Simulation summary

When Ga6AlSb3As4 [R3m] is calculated with PBE+D3, the unit cell volume (hexagonal axes, 42 atoms) is 1093 Å³.

When TiGa₄InSc₃ZnO₁₅ [No. 12] is calculated with r²SCAN, the unit cell volume (100 atoms) is 1176 Å³.